{"compound": "Br3ClLi4", "space_group": "R-3m, No. 166", "method": "r²SCANh", "cell volume V (hexagonal axes) [Å³]": 470.6, "number of formula units Z": 3}
{"compound": "TaV2", "space_group": "P63/mmc, No. 194", "method": "DFT (PBE)", "cell volume V [Å³]": 181.3, "number of formula units Z": 4}
{"compound": "Ag8BiCa2Sb", "space_group": "P-4m2, No. 115", "method": "DFT (PBEsol)", "cell volume V [Å³]": 245.5, "number of formula units Z": 1}
{"compound": "O3PbZn", "space_group": "C2/m, No. 12", "method": "PBE+D3(BJ)", "cell volume V [Å³]": 278.9, "number of atoms in the cell": 20, "volume per atom [Å³]": 13.95}
{"compound": "Co2MgO6Sn", "space_group": "Amm2, No. 38", "method": "PBE+U", "cell volume V (Z = 2) [Å³]": 231.2}
{"compound": "As2In3Sb", "space_group": "P3m1, No. 156", "method": "DFT (PBEsol)", "cell volume V [Å³]": 364.0, "number of atoms in the cell": 12}
{"compound": "Al6As4BSb3", "space_group": "C2/m, No. 12", "method": "hybrid DFT (HSE06)", "cell volume V (28 atoms) [Å³]": 547.0, "volume per atom [Å³]": 19.53}
{"compound": "AlCuTe4Zn2", "space_group": "I-42m, No. 121", "method": "MACE-MPA-0 (machine-learned potential)", "cell volume V [Å³]": 466.1, "number of formula units Z": 2}
{"compound": "Ge6Hf4Mn7", "space_group": "Im-3m, No. 229", "method": "DFT (r2SCAN)", "cell volume V [Å³]": 527.0, "number of formula units Z": 2}
{"compound": "Co3FeNi6Pt4", "space_group": "Pm, No. 6", "method": "r²SCAN+rVV10", "cell volume V (Z = 1) [Å³]": 172.2}
{"compound": "La2Rh4AuAs3", "space_group": "P-4m2", "method": "DFT (r2SCAN)", "cell volume V (Z = 1) [Å³]": 189.2, "volume per atom [Å³]": 18.92}
{"compound": "YSc2GaN4", "space_group": "R3m", "method": "DFT (r2SCAN)", "cell volume V (hexagonal axes) [Å³]": 279.9, "number of formula units Z": 3}
{"compound": "CdCu4O6Zn", "space_group": "Pmm2, No. 25", "method": "AM05", "cell volume V [Å³]": 132.5, "number of atoms in the cell": 12, "volume per atom [Å³]": 11.04}
{"compound": "CsLuO2", "space_group": "P63/mmc", "method": "rMS-RPBEl", "cell volume V [Å³]": 145.9, "number of atoms in the cell": 8, "volume per atom [Å³]": 18.23}
{"compound": "BiClTe", "space_group": "Cmc21, No. 36", "method": "r²SCAN+D3(BJ)", "cell volume V (Z = 4) [Å³]": 397.6, "volume per atom [Å³]": 33.14}
{"compound": "Mo3Te8W", "space_group": "Imm2, No. 44", "method": "rev-vdW-DF2", "cell volume V [Å³]": 609.0, "number of atoms in the cell": 24, "volume per atom [Å³]": 25.38}